BaAs2Bi (C2/m) by r²SCAN -> unit cell volume (16 atoms) 509.8 Å³
Bi7SnSi5O24As (P1) by HSE06 -> unit cell volume 566.6 Å³, number of atoms in the cell 38
Zn6SSeTe4 (Cm) by r²SCAN -> unit cell volume 647.8 Å³, number of formula units Z 2
In5P4Sb (R3m) by GAM -> unit cell volume (hexagonal axes) 855.2 Å³, number of formula units Z 3, volume per atom 28.51 Å³
SnCuAg (I4/mmm) by PBE -> unit cell volume 228.4 Å³, number of atoms in the cell 12
CdPb3Se4 (R-3m) by PET-OMat-S (machine-learned potential) -> volume of the conventional unit cell (hexagonal axes) 680.4 Å³, number of atoms in the cell 24
Pd9Co3Te8 (R32) by r²SCAN -> unit cell volume (hexagonal axes) 1252 Å³, number of atoms in the cell 60
scheelite NbGdO4 by CHGNet 0.3.0 (machine-learned potential) -> volume of the unit cell 317.2 Å³, number of atoms in the cell 24
Ni3Mo (P63/mmc) by PBEsol -> unit-cell volume 91.77 Å³, number of atoms in the cell 8
VC (P-6m2) by LDA (remark: doubtful) -> volume of the unit cell 17.68 Å³, number of atoms in the cell 2
GaCsSbH (P3m1) by HSE06 -> unit cell volume (4 atoms) 114.5 Å³
cotunnite (PbCl2) (Pnma) by PBEsol -> cell volume V (Z = 4) 305.2 Å³